DFT results

At the r2SCAN level, LiCmP4O12 (C2/c) shows an energy above hull (E_hull) of 0.0 meV atom⁻¹, a cohesive energy of 5.57 eV atom⁻¹, a mass per unit volume of 4.14 g/cm^3, a total magnetic moment of 7 μB per formula unit and an E_form (SOC) of -2.625 eV atom⁻¹.